DFT results

Q: What does r²SCAN give for In2RuSc6 (space group P-62m)?
A: The density is 4.90 g/cm³.

Task: estimate the r²SCAN result for CuRhTi6 (space group Pmmm).
Answer: density 5.961 g/cm³ and mean distance to the nearest neighbour 2.709 Å